DFT results

Task: estimate the r²SCAN result for AlNi2Sc [P4/mmm, #123].
Answer: cell volume V 54.58 Å³ and number of formula units Z 1

Q: What does r²SCAN give for ZnMgS2 [P3m1, #156]?
A: The cell volume V is 84.25 Å³ and the number of formula units Z is 1.

Q: What does PBE give for GaAlAs2 [P-4m2]?
A: The cell volume V (8 atoms) is 190.3 Å³.

Q: What does MACE-MPA-0 (machine-learned potential) give for SnAg4Ni [C2/m, #12] (remark: doubtful: it relaxed to a cell whose proportions differ from the given one's by over 8%)?
A: The cell volume V is 210.5 Å³ and the number of formula units Z is 2.